First-principles data

[TM] Cd1 Hg2 Te4 Zn1 in R3m (remark: doubtful: it includes the strain energy of another functional's geometry): E_f = -0.2 eV atom⁻¹
[r2SCAN+rVV10 shifted to the HSE06 gap] Cl6 Cs1 Np1 in R-3m: long-wavelength limit of the optical refractive index n_∞ = 1.80, electronic part of the relative permittivity (ε_el) = 3.23, refractive index at 589 nm = 1.86, optical anisotropy Δn in the long-wavelength limit = 0.012, optical anisotropy Δn (589 nm) = 0.021, ν_d = 15